r²SCAN+rVV10 run on Ba₃Fe₃Se₇ (space group P6₃mc) finished: ΔE_hull = 0.0 meV atom⁻¹, energy of cohesion = 4.45 eV atom⁻¹, ρ_calc = 5.02 g cm⁻³
r²SCAN run on Mg₃MoN₃ (space group Cmcm) finished: ΔE_hull = 217 meV atom⁻¹, energy of cohesion = 4.32 eV atom⁻¹, ρ_calc = 4.19 g cm⁻³
r²SCAN run on Ca2NF (space group R3m) finished: ΔE_hull = 79 meV atom⁻¹, energy of cohesion = 4.64 eV atom⁻¹, ρ_calc = 3.01 g cm⁻³
r²SCAN+rVV10 run on CaCd₂Br₆ (space group C2/m) finished: ΔE_hull = 9 meV atom⁻¹, energy of cohesion = 2.99 eV atom⁻¹, ρ_calc = 4.59 g cm⁻³
r²SCAN+rVV10 run on KMgAsO₄·6H₂O (space group Pmn2₁) finished: ΔE_hull = 22 meV atom⁻¹, energy of cohesion = 3.86 eV atom⁻¹, ρ_calc = 2.14 g cm⁻³
r²SCAN+rVV10 run on HgRe₂O₈ (space group P3̄) finished: ΔE_hull = 40 meV atom⁻¹, energy of cohesion = 5.06 eV atom⁻¹, ρ_calc = 6.13 g cm⁻³, SOC-corrected formation energy = -1.445 eV atom⁻¹ [experimental value: HgRe2O8 (phase not stated): density 6.95 g/cm³]
r²SCAN+rVV10 run on Cs2SeS (space group P21/c) finished: ΔE_hull = 39 meV atom⁻¹, energy of cohesion = 2.96 eV atom⁻¹, ρ_calc = 3.97 g cm⁻³
r²SCAN+rVV10 run on KBiCuBr₅ (space group C2/c) finished: ΔE_hull = 42 meV atom⁻¹, energy of cohesion = 2.85 eV atom⁻¹, ρ_calc = 4.54 g cm⁻³, SOC-corrected formation energy = -0.932 eV atom⁻¹
r²SCAN run on Ga₃O₃(PO₄) (space group R3m) finished: ΔE_hull = 0.0 meV atom⁻¹, energy of cohesion = 5.10 eV atom⁻¹, ρ_calc = 4.81 g cm⁻³ [experimental value: density 4.807 g/cm³ (single crystal, 293 K, X-ray density, single-crystal XRD)]
r²SCAN run on ScTaSi₂O₈ (space group I4̄m2) finished: ΔE_hull = 35 meV atom⁻¹, energy of cohesion = 6.89 eV atom⁻¹, ρ_calc = 5.48 g cm⁻³, SOC-corrected formation energy = -3.214 eV atom⁻¹
r²SCAN+rVV10 run on Ba₃Sn₂As₄ (space group P2₁/c) finished: ΔE_hull = 0.0 meV atom⁻¹, energy of cohesion = 3.89 eV atom⁻¹, ρ_calc = 5.34 g cm⁻³, SOC-corrected formation energy = -1.022 eV atom⁻¹
r²SCAN run on Ca3SF3 (space group R-3) finished: ΔE_hull = 69 meV atom⁻¹, energy of cohesion = 5.05 eV atom⁻¹, ρ_calc = 2.73 g cm⁻³
r²SCAN+U run on Co₃(P₂O₇)₂ (space group P1̄) finished: ΔE_hull = 87 meV atom⁻¹, ρ_calc = 3.30 g cm⁻³
r²SCAN+U run on MgNiO2 (space group R-3m) finished: ΔE_hull = 10 meV atom⁻¹, ρ_calc = 5.18 g cm⁻³
r²SCAN run on K₄HfO₄ (space group P1̄) finished: ΔE_hull = 0.0 meV atom⁻¹, energy of cohesion = 4.62 eV atom⁻¹, ρ_calc = 3.63 g cm⁻³, SOC-corrected formation energy = -2.276 eV atom⁻¹
r²SCAN+rVV10 run on Ba₂SnAsP (space group P2₁/m) finished: ΔE_hull = 92 meV atom⁻¹, energy of cohesion = 3.90 eV atom⁻¹, ρ_calc = 5.12 g cm⁻³, SOC-corrected formation energy = -0.990 eV atom⁻¹
r²SCAN run on NaLi₆IrO₆ (space group C2/m) finished: ΔE_hull = 34 meV atom⁻¹, energy of cohesion = 4.21 eV atom⁻¹, ρ_calc = 4.55 g cm⁻³, SOC-corrected formation energy = -1.737 eV atom⁻¹
r²SCAN run on CdSnF₆ (space group R3̄) finished: ΔE_hull = 0.0 meV atom⁻¹, energy of cohesion = 3.85 eV atom⁻¹, ρ_calc = 4.78 g cm⁻³, SOC-corrected formation energy = -2.643 eV atom⁻¹
r²SCAN+rVV10 run on C₁₂H₃₂Cl₂MgN₄O₆ (space group P1̄) finished: ΔE_hull = 122 meV atom⁻¹, energy of cohesion = 4.17 eV atom⁻¹, ρ_calc = 1.39 g cm⁻³
r²SCAN+U+rVV10 run on MnSiF6·6H2O (space group P-3) finished: ΔE_hull = 0.0 meV atom⁻¹, ρ_calc = 2.01 g cm⁻³ [experimental value: MnSiF6(H2O)6 (trigonal (I6_1), R-3): density 1.903 g/cm³]
r²SCAN+rVV10 run on La6IrBr11 (space group C2/m) finished: ΔE_hull = 0.0 meV atom⁻¹, energy of cohesion = 4.79 eV atom⁻¹, ρ_calc = 5.59 g cm⁻³, SOC-corrected formation energy = -2.048 eV atom⁻¹
r²SCAN+rVV10 run on CsTmCdBr6 (space group P312) (remark: 4f levels left out) finished: ΔE_hull = 46 meV atom⁻¹, ρ_calc = 4.22 g cm⁻³
r²SCAN run on Ba₂AlPaO₆ (space group Fm3̄m) finished: ΔE_hull = 12 meV atom⁻¹, energy of cohesion = 6.59 eV atom⁻¹, ρ_calc = 7.37 g cm⁻³, SOC-corrected formation energy = -3.488 eV atom⁻¹
r²SCAN+U+rVV10 run on Tl₂CrSnBr₆ (space group P1̄) finished: ΔE_hull = 49 meV atom⁻¹, ρ_calc = 5.53 g cm⁻³, SOC-corrected formation energy = -0.842 eV atom⁻¹